DFT results

Formula  Space group  Method  Compression modulus [GPa]
tetragonal CInLa2Ru  #123  r2SCAN meta-GGA  92
monoclinic GeLa2Si  #12  r2SCAN meta-GGA  66